- glassy Si0.47Al0.29Li0.17Ba0.07O1.53: r²SCAN+rVV10 (remark: a learned potential made the glass; this method failed its lab check; its conductivities tend to be low) harmonic (Allen-Feldman) thermal conductivity at 600 K 1.12 W m-1 K-1
- PuAg2S3 (space group Immm): r2SCAN N(EF) with SOC 0.51 per eV per atom
- SnCs (space group I4_1/acd): r2SCAN K/μ 1.75, longitudinal wave velocity 2.17 km/s, transverse speed of sound 1.24 km/s, average speed of sound 1.38 km/s, T_Debye 113 K, κ_min 0.20 W m-1 K-1
- Al4CoNd (space group Pmma): r2SCAN volume per atom 17.5 Å³/atom
- ULiKTe3 (space group Cmcm): r²SCAN+rVV10 EFG Vzz (K) 0.198 ×10²¹ V/m², EFG asymmetry parameter η at the K site 0.33, size of the K NMR quadrupolar coupling CQ 0.288 MHz, frequency of the uppermost K NQR line 0.147 MHz, EFG Vzz (Li) -0.03 ×10²¹ V/m², EFG asymmetry parameter η at the Li site 0.84
- GaPt2Zr (space group P6_3/mmc): PET-MAD-S 1.6 (machine-learned potential) volume per atom 17.3 Å³/atom
- aluminum(III) oxide (space group C2/c), (001) slab, 11.6 Å film: HSE06 computed band gap Eg 5.46 eV [observed: bulk Al2O3 (α (sapphire), R-3c): band gap = 8.8 eV]
- Al2O3(100) (C2/m) grown on Na3AgO2(110) (Ibam): r²SCAN+rVV10 work of separation 0.887 J/m², shortest nearest-neighbour distance across the interface 1.79 Å, dipole-induced potential shift at the interface 1.51 eV